Calculated properties

BaSe₃Si in C2/m was studied in HSEsol (remark: doubtful), where its hole mass (harmonic mean over directions) equals 0.838 m_e. C₁₀H₆S₂ in P1̄ was studied in r2SCAN+D3(BJ) (remark: doubtful), where its hole mass (harmonic mean over directions) equals 2.819 m_e. Within DFT (r2SCAN), CsN₄RbV₂ in F4̄3m (remark: doubtful) is found to have a hole mass (harmonic mean over directions) of 0.288 m_e. Within r2SCAN+D3(BJ), C4H5IN2O in P-1 (-4.5% biaxial strain in the (010) plane, other dimensions held) is found to have a hole mass (harmonic mean over directions) of 2.629 m_e, an energy relative to the unstrained cell of 5.852 meV/atom and a mean in-plane stress, positive in tension of -2.067 GPa. C₃₀H₃₆Br₂N₂O₄ in P1̄ was studied in r2SCAN+D3(BJ), where its hole mass (harmonic mean over directions) equals 3.316 m_e. Within DFT (r2SCAN), Mg₆O₈Sn in Fm3̄m (remark: doubtful) is found to have a hole mass (harmonic mean over directions) of 1.582 m_e. Bi2InS4I in C2/m was studied in DFT-PBEsol (remark: doubtful), where its hole mass (harmonic mean over directions) equals 0.700 m_e. Fr5CuO2Se in P4/mmm was studied in r2SCAN+D3(BJ)-ATM (remark: doubtful), where its hole mass (harmonic mean over directions) equals 2.192 m_e. Within r2SCAN+D3(BJ), Au₂F₈Mg in C2/m (remark: doubtful) is found to have a hole mass (harmonic mean over directions) of 4.628 m_e. AuO₆ScSr₂ in Fm3̄m (at a pressure of 9 GPa) was studied in DFT (LDA) (remark: doubtful), where its hole mass (harmonic mean over directions) equals 2.131 m_e. Cs₂SnTe₄Zn₂ in C2/m was studied in DFT (LDA), where its hole mass (harmonic mean over directions) equals 0.774 m_e. MgZn5Se2Te4 in P3m1 (-2.4% biaxial strain in the (0001) plane) was studied in GLLB-SC, where its hole mass (harmonic mean over directions) equals 0.324 m_e. Within DFT-PBEsol, HfMgO₆Y₂ in R3 (remark: doubtful) is found to have a hole mass (harmonic mean over directions) of 1.428 m_e. Within r2SCAN+D3(BJ), C₄H₈N₃O₄As in P1 (remark: doubtful) is found to have a hole mass (harmonic mean over directions) of 4.950 m_e. Ga2Al3P5 in R3m was studied in DFT-PBEsol, where its hole mass (harmonic mean over directions) equals 0.278 m_e. Within optPBE-vdW, AsMg₂Rb₂Sb in P4mm is found to have a hole mass (harmonic mean over directions) of 0.547 m_e, a shear modulus (Hill average) of 14.86 GPa, a Young's modulus (Hill average) of 36.89 GPa, an elastic constant C11 of 54.83 GPa and an elastic constant C12 of 8.69 GPa.